Calculated properties

compound  symmetry  case  functional  remark  result
monoclinic NiAg5In4  No. 12  +2.4% biaxial strain in the (001) plane  r2SCAN  -  average DOS within approximately ±0.2 eV of the Fermi level 0.424 states/eV per atom; avg. in-plane stress (+ = tension) 2.089 GPa
SrCu2P  I-4m2  -  PBEsol  -  product of resistivity and electron mean free path, averaged over directions 17.04 10⁻¹⁶ Ω m²; in-plane ρ_0 × λ (⊥ c) 18.93 10⁻¹⁶ Ω m²; out-of-plane (c-axis) ρλ product 14.21 10⁻¹⁶ Ω m²; polycrystalline Poisson's ratio ν (Hill average) 0.315; longitudinal sound speed in the polycrystalline material 4.693 km s⁻¹; polycrystalline transverse sound velocity 2.439 km s⁻¹
monoclinic Sc6As2Te3Se  No. 12  -  r2SCAN  metallic, and in good metals electrons carry most of the heat  Pugh's ductility index (B/G) 1.56; speed of sound (longitudinal) 5.18 km s⁻¹; transverse elastic wave velocity v_t 3.05 km s⁻¹; Debye sound velocity v_D 3.38 km s⁻¹; Debye characteristic temperature 354 K; minimum phonon thermal conductivity 0.78 W/m-K
tetragonal Ta2Sn  No. 139  -  optB88-vdW  -  ΔE_f 0.02 eV atom⁻¹
orthorhombic ScInSn  No. 63  -  r2SCAN  -  average volume per atom 23.2 Å^3/atom
monoclinic Rb3Sm2ErS6  No. 12  -  r2SCAN+rVV10  -  ΔE_f -2.16 eV atom⁻¹
monoclinic Ca2TaMoO6  No. 14  -  r2SCAN  -  calculated density 6.19 g/cm^3; E_hull (compound itself excluded from the hull) 33 meV atom⁻¹; cohesive energy 6.45 eV atom⁻¹
InGaZnO4  P2/m  W on In's site next to a vacancy of In, an ordered alloy  HSE06  -  binding energy (W(In) (q = +2) + V(In) (q = -3) → (W(In)-V(In)) (q = -1), positive = bound) 2.85 eV